Computed values

formula, space group, method, remark, total magnetic moment [μB/formula unit]
Co₃Pt₃Ni₂, No. 25, LDA, another spin order may be lower, 7.25
MnVS₄, No. 65, PBEsol, another spin order may be lower, 1.73
InGa4S7, Pmn21, r²SCAN+rVV10, -, 0.00
Fe₈Al, No. 139, r2SCAN, -, 20.64
FrMnCl₃, No. 194, PBEsol, not the ground state, 5.0
Gd₂Cr₃O₁₂, No. 32, r2SCAN, the magnetic order is undecided, 0.00
CrHfC₂, No. 141, HSE06, another spin order may be lower, 1.90
RuCrN₂, No. 156, PBE, another spin order may be lower, 2.14
Tl2MnSb2Se6, C2/m, r²SCAN+rVV10, -, 3.17
Hf₄CuSi₄, No. 12, r²SCAN+rVV10, -, 0.00
RhTe₆I₃, No. 167, r²SCAN+rVV10, -, 0.00
W4CoSi, P4/mcc, r2SCAN, -, 0.00
Ag₂CuPSe₄, No. 82, r2SCAN, -, 0.00
Eu₂MgZnAl₆, No. 21, PBEsol, another spin order may be lower, 13.91
Mn2Ni4PbGa, R-3m, r2SCAN, another spin order may be lower, 8.84
Al₂SiTe, No. 122, HSE06+D3, -, 0.00
Ti₉N₈, No. 162, r2SCAN, -, 0.00
Mg₂BeAs₂, No. 122, r²SCAN+rVV10, -, 0.00
CaAgI, P-3m1, r²SCAN+rVV10, -, 0.00
CaPbMgSnTe₄, No. 47, r²SCAN+rVV10, -, 0.00
CdGaSbTe, R3m, HSE06, -, 0.00
AgBiTe₂, No. 166, r2SCAN, -, 0.00
NaSCN, No. 62, r2SCAN, -, 0.00
Y₆AlCr₂N₃, No. 12, PBEsol, not the ground state, 7.85